Computed values

With GGA-PBEsol, we obtain for Pt7In3 in C2/m (at 5 GPa) a calculated band gap of 0.00 eV.

Calculations on LiO in P42/mnm, tetragonal ((001)-plane biaxial strain: -1%) with GGA-PBEsol yield a lowest optical phonon frequency at Γ (imaginary shown as negative) of 90.29 cm⁻¹.

Calculations on ScPdAu in I4mm with r²SCAN yield a free-carrier plasma energy without interband screening of 4.49 eV, a minimum unscreened plasma energy over polarizations of 4.38 eV, a lowest plasmon frequency of 10.89 eV, a fraction of incident sunlight absorbed by an opaque specimen of 50 %, a T_vis of a 10 nm film of 41 % and a width of the hyperbolic frequency range of 0.00 eV.

With r2SCAN + SOC, we obtain for electrons as charge carriers in Zn7P10 in Fdd2, orthorhombic a Seebeck coefficient α for a doping density of 1e+18/cm³ at 600 K of -598 μV/K, a Seebeck coefficient α for a doping density of 1e+19/cm³ at 600 K of -402 μV/K and a Seebeck coefficient α for a doping density of 1e+20/cm³ at 600 K of -215 μV/K.

Calculations on CrBiS2 in R-3m with optPBE-vdW yield a net magnetization of 0.00 Bohr magnetons per atom.

With LDA, we obtain for Hf4TiV in Amm2, orthorhombic (remark: doubtful: it includes the strain energy of another functional's geometry) a formation energy from the elements of 0.20 eV/atom.

With r2SCAN+rVV10 with HSE06 band edges, we obtain for MnAl(001)/PtGeSe(010) (remark: this method failed a lab check: a barrier's change between two metals on one substrate) a Schottky barrier Φ_n of 0.15 eV and a Schottky barrier Φ_p of 0.75 eV.

Calculations on Cu2MgO4 in I41/a with r2SCAN + SOC (remark: The undoped crystal's own electrons and holes change the coefficient by 10 μV/K or more up to 10¹⁸ per cm³ at 600 K and up to 10¹⁹ at 900 K, and the second set's often at heavier doping and lower temperature too. Those values, of which some even have their sign reversed, hang on the gap, and on giving electrons and holes the same relaxation time. r2SCAN usually makes a gap too narrow; The holes are so heavy that they may hop rather than move in bands, which the calculation assumes) yield an undoped electrical conductivity over relaxation time at 600 K of 0.0019 ×10¹⁸ per Ω m s and an undoped electrical conductivity over relaxation time at 900 K of 0.060 ×10¹⁸ per Ω m s.

Calculations on the (111) face of RuIr3 in Pm-3m, cubic (6.6-Å-thick slab) with GGA-PBEsol yield a density of electronic states g(E) within roughly 0.2 eV on either side of the Fermi level of 1.270 states/eV per atom.

With r²SCAN, we obtain for interstitial silicon diffusion in AlN (q = +4) (remark: r2SCAN's barrier changed by +0.40 eV from the smaller supercell to the larger, so it may not be converged in the cell's size; this method missed its lab check) a migration barrier in the (0 0 1) plane of 2.81 eV.

Calculations on Si_N in glassy Si42.86N57.14 (average over sites) with HSE (remark: this method missed its lab check in oxides; a learned potential made the glass) yield a vertical defect level above E_v, charge state -1 to 0 of 1.02 eV and a vertical defect level below E_c, charge state -1 to 0 of 3.25 eV.

Calculations on p-type carriers in Ge5Te4Se in I4/mmm, tetragonal with r2SCAN + SOC (remark: The undoped crystal's own electrons and holes change the coefficient by 10 μV/K or more up to 10¹⁸ per cm³ at 300 K, up to 10¹⁹ at 600 K and up to 10²⁰ at 900 K, and the second set's often at heavier doping and lower temperature too. Those values hang on the gap, and on giving electrons and holes the same relaxation time. r2SCAN usually makes a gap too narrow. HSE06 gives these bands a gap of 0.25 eV) yield a peak thermoelectric power factor per relaxation time at 600 K of 85 ×10¹⁰ W/(m K² s) and a peak thermoelectric power factor per relaxation time at 900 K of 130 ×10¹⁰ W/(m K² s).

With r2SCAN+rVV10, we obtain for a random substitutional alloy of As0.2Sb1.8Te3 in R-3m, rhombohedral a V/N of 32.4 Å³ per atom.

Calculations on LaNiO2 in P4/mmm, tetragonal ((001)-plane biaxial strain: -1.6%) with r²SCAN (remark: doubtful) yield a net magnetization of 0.23 Bohr magnetons per atom.

With r²SCAN, we obtain for the (001) surface of Ca4Fe9O17 in C2 (ending in O over Fe3O and, on the other side, ending in 3 O over Fe) a mean surface energy γ of 1.20 J m-2 and a directionally averaged mean tensile surface stress f of 2.3 N/m.

Calculations on Va_Mn^{0} in MnV2TeO7 in P-1, triclinic (Mn-rich) with r2SCAN+U yield a change in net magnetic moment of -7 Bohr magnetons.

Calculations on Ag5Au4Al2 in P2/m with r²SCAN yield a 4d orbital population per Ag atom (occupied states) of 9.9, an occupied Ag 4d band center relative to the Fermi level of -4.67 eV, a 5d orbital population per Au atom (occupied states) of 9.7, an occupied Au 5d band center relative to the Fermi level of -5.21 eV, a 3p orbital population per Al atom (occupied states) of 2.6 and an occupied Al 3p band center relative to the Fermi level of -4.63 eV.

Calculations on v_Pt^{0} in Pt2Pd3Cu in P4/mmm, tetragonal (relative to the pure elements, supercell of 54 atoms) with GGA-PBEsol yield an E_form of 1.48 eV.

With GGA-PBEsol, we obtain for GaBNP in Pmc21, orthorhombic (-3.6% strain along [100], no Poisson relaxation) (remark: doubtful: the gap is so narrow that the bands may be crossed or inverted) a calculated smallest direct gap of 0.427 eV.

Calculations on C5H5BrClN in Pca21, orthorhombic (P = 1.5 GPa) with HLE16 yield a calculated band gap of 2.63 eV.

With r2SCAN+U, we obtain for LaCu3Co4O12 in Im-3, cubic (temp. 300 K) a lattice contribution to thermal conductivity in the isotopically pure limit of 28 W m-1 K-1, a C_V of 3.24 MJ/(m³ K), a heat-capacity-weighted phonon–phonon linewidth in per cent of frequency of 0.72 and a percentage ratio of third-order to harmonic forces under classical thermal sampling of 13.

Calculations on Zr3Ir2CuGa2Al in Amm2, orthorhombic with r²SCAN yield a real part of the dielectric function at 633 nm of 0.41 and an imaginary part of the relative permittivity at 633 nm of 24.

With HSE, we obtain for N_C in Y4C7 in P21/c, monoclinic (2a site at (0, 0, 0)) a (+1/0) donor level above the valence band of 0.32 eV and a (+1/0) donor level below the conduction band of 0.00 eV.

With r²SCAN, we obtain for CaAg2MgF6 in P21/c, monoclinic a m_h* (∥ a) of 9.4 m₀ and a hole effective mass along [010] of 28 m₀.

Calculations on Mg3ZnSe3Te in Pmm2, orthorhombic with B1WC yield a calculated band gap of 2.46 eV.

Calculations on Ba2NiIrIn4 in Amm2, orthorhombic with r²SCAN yield a dip position in the reflection spectrum of 510 nm and a R at the reflectance dip of 42 %.

With HSE, we obtain for AlHTe in P1, triclinic a calculated band gap of 2.30 eV.

Calculations on ZnBe2Te3 in Cc, monoclinic with r2SCAN+rVV10 yield a shallow-donor binding energy in the hydrogenic effective-mass approximation of 84.3 meV, a donor Bohr radius of 9.1 Å and an ε_static (point-charge screening) of 9.0.

Calculations on the (101) face of ScCoGe in Pnma, orthorhombic with r²SCAN yield a γ_surf of 1.43 J m-2.

Calculations on AgPtAsO6 in P-31c, trigonal with r²SCAN yield a largest sphere-integrated spin magnetic moment of 0.43 Bohr magnetons, a splitting between spin-up and spin-down bands averaged over the top 1 eV of filled states of 0.027 eV, an average spin splitting in the lowest 1 eV of unoccupied states of 0.021 eV, a largest transport spin polarization of 0.0 % and an E(best non-AM order) − E(best AM order) of 13 meV per magnetic atom.

With r²SCAN, we obtain for the (100) face of Ti2Ga3 in P4/m, tetragonal (21.7-Å-thick slab) a mean NN distance of 2.648 Å, a geometric slab thickness excluding atomic radii of 20.97 Å and a shortest interatomic contact of 2.571 Å.

With GGA-PBEsol, we obtain for AgYScAl in F-43m, cubic (remark: without LO-TO splitting) a top zone-centre optical mode of 249 cm⁻¹.